Within r²SCAN+rVV10, against HSE06's band edges, palladium at an interstitial site (Pd_i) in TeSe (P1) is found to have a donor level below the CBM of 0.76 eV and a deepest defect transition level, from the nearer of the VBM and CBM of 0.26 eV.
Interstitial Li in AgZn3InS5 (P1) was studied in a hydrogen-like model (on r²SCAN's band mass) (remark: a hydrogen-like estimate), where its donor level below the CBM equals 0.03 eV and its deepest defect transition level, from the nearer of the VBM and CBM equals 0.03 eV.
A tin atom occupying an antimony lattice site (SnSb) in BiSbO3 (P21/c) was studied in r²SCAN, against HSE06's band edges, where its donor level below the CBM equals 1.91 eV, its acceptor energy level EA measured from the top of the valence band equals 1.47 eV and its deepest defect transition level, from the nearer of the VBM and CBM equals 1.47 eV.
Interstitial H in Hg4TeS3 (Pmn21) was studied in a hydrogen-like model (on r²SCAN's band mass) (remark: a hydrogen-like estimate), where its donor level below the CBM equals 0.00 eV and its deepest defect transition level, from the nearer of the VBM and CBM equals 0.00 eV.